{"formula": "cobalt hydrogencyanamide (CoC2N4H2)", "sg": "Pnnm", "xc": "DFT-r2SCAN", "second-order elastic constant C11 [GPa]": 57.0, "second-order elastic constant C12 [GPa]": 39.1, "second-order elastic constant C13 [GPa]": 11.3, "second-order elastic constant C22 [GPa]": 67.2, "second-order elastic constant C23 [GPa]": 10.9, "second-order elastic constant C33 [GPa]": 70.7}
{"formula": "Sc2HfCo3", "sg": "P4/mmm", "xc": "DFT-r2SCAN", "second-order elastic constant C11 [GPa]": 230, "second-order elastic constant C12 [GPa]": 67.6, "second-order elastic constant C13 [GPa]": 62.7, "second-order elastic constant C33 [GPa]": 219, "second-order elastic constant C44 [GPa]": 69.4, "second-order elastic constant C66 [GPa]": 71.2}
{"formula": "KAg2FeV2O8", "sg": "P-3", "xc": "r2SCAN+U", "second-order elastic constant C11 [GPa]": 168, "second-order elastic constant C12 [GPa]": 85.8, "second-order elastic constant C13 [GPa]": 65.8, "second-order elastic constant C33 [GPa]": 94.7, "second-order elastic constant C44 [GPa]": 26.5, "second-order elastic constant C14 [GPa]": -6.8}
{"formula": "Y2MoO3(SeO3)3", "sg": "P-1", "xc": "DFT-r2SCAN", "second-order elastic constant C44 [GPa]": 23.0, "second-order elastic constant C55 [GPa]": 33.1, "second-order elastic constant C66 [GPa]": 52.3, "second-order elastic constant C14 [GPa]": 1.3, "second-order elastic constant C15 [GPa]": 7.7, "second-order elastic constant C16 [GPa]": -13.9}